DFT results

B2GaIn3P6 (P3m1) was studied in r2SCAN-L, where its volume of the conventional unit cell equals 239.9 Å³ and its number of formula units Z equals 1.

Within r2SCAN meta-GGA, NTiV (P3m1) is found to have a volume of the conventional unit cell (Z = 1) of 33.82 Å³.

Within DFT (PBEsol), CHf3Ni (Cmcm) is found to have a volume of the conventional unit cell (Z = 4) of 313.3 Å³ and a volume per atom of 15.67 Å³.

Within r2SCAN meta-GGA, Na3MgPd2Cd4 (P4/mbm) is found to have a volume of the conventional unit cell of 438.0 Å³ and a number of atoms in the cell of 20.

Within r2SCAN+rVV10, Cs3ScTe3 (C2/m) is found to have a volume of the conventional unit cell (Z = 4) of 1364 Å³.

Within r2SCAN meta-GGA, PbCdSTe (R3m) is found to have a volume of the conventional unit cell (hexagonal axes, Z = 3) of 394.2 Å³.

Within r2SCAN+rVV10, AlIr2Sb2Ta (I-42d) is found to have a volume of the conventional unit cell (24 atoms) of 464.2 Å³.

silver copper sulfide (Pnma) was studied in DFT (PBEsol), where its volume of the conventional unit cell equals 202.4 Å³, its number of atoms in the cell equals 12 and its volume per atom equals 16.86 Å³.

Within GFN1-xTB (tight binding), hcp Cu (P63/mmc) is found to have a volume of the conventional unit cell (2 atoms) of 28.01 Å³.

Fe3Li5O10Si2 (P-1) was studied in r2SCAN+U, where its volume of the conventional unit cell (Z = 1) equals 172.6 Å³.

STe7V2W2 (P3m1) was studied in rev-vdW-DF2, where its volume of the conventional unit cell equals 290.5 Å³ and its number of formula units Z equals 1.

Within BLYP, BaCdPt (P4/nmm) is found to have a volume of the conventional unit cell (6 atoms) of 173.9 Å³ and a volume per atom of 28.99 Å³.

Within r2SCAN meta-GGA, PtRhTiZn (I-4m2) is found to have a volume of the conventional unit cell (8 atoms) of 114.2 Å³.

Within DFT (PBE), zinc-blende GaAs (F-43m) is found to have a volume of the conventional unit cell of 189.4 Å³ and a number of atoms in the cell of 8.

Within DFT (PBE), hexagonal PbPt is found to have a volume of the conventional unit cell (Z = 2) of 92.48 Å³.

Within DFT (PBEsol), Al3Se2Te2 (C2/m) is found to have a volume of the conventional unit cell of 321.7 Å³ and a number of atoms in the cell of 14.

MgNi2Sb (Fm-3m) was studied in HSE06 hybrid DFT, where its volume of the conventional unit cell (16 atoms) equals 227.5 Å³.

Within PET-MAD-S 1.6 (machine-learned potential), AlN6Sc4Y (C2/m) is found to have a volume of the conventional unit cell (Z = 2) of 274.3 Å³.

Within HSE12, Au2CuPd5 (I4/mmm) is found to have a volume of the conventional unit cell (16 atoms) of 244.3 Å³.

MgOs2Ti (Cmmm) was studied in r2SCAN+SOC, where its volume of the conventional unit cell (8 atoms) equals 118.7 Å³.